DFT results

| formula | space group | functional | volume of the conventional unit cell (Z = 4) [Å³] |
|---|---|---|---|
| rock-salt SrS | Fm-3m | PBE+D3(BJ) | 214.2 |